Simulation summary

We ran GGA-PBE on thallium(I) hexafluoroarsenate in R-3m and found that its ΔE_f is -2.14 eV per atom. We ran GGA-PBE on ScZrHg in I4mm and found that its ΔE_f is -0.26 eV per atom.